Simulation summary

Crystal  Symmetry  Theory  Result
Ba4Pd4Li3AgZn4  R3m  DFT (PBEsol)  unit cell volume (hexagonal axes, Z = 3) 1133 Å³
BaSr2Hf3O9  No. 164  r2SCAN meta-GGA  unit cell volume 212.6 Å³; number of formula units Z 1; volume per atom 14.17 Å³
NdScGe  I4/mmm  r2SCAN meta-GGA  unit cell volume 298.0 Å³; number of atoms in the cell 12
NiFe2VO6  No. 7  r2SCAN meta-GGA  unit cell volume (20 atoms) 196.8 Å³
rock-salt VC  Fm-3m  DFT (PBEsol)  unit cell volume (8 atoms) 69.91 Å³
Gd3Mg2Au5  No. 166  r²SCAN+rVV10  unit cell volume (hexagonal axes) 638.4 Å³; number of atoms in the cell 30
Sr3Ga4  No. 71  r²SCAN+D3(BJ)-ATM  unit cell volume (14 atoms) 397.4 Å³; volume per atom 28.39 Å³
SrUV2O6  No. 31  r2SCAN meta-GGA  unit cell volume (Z = 2) 233.6 Å³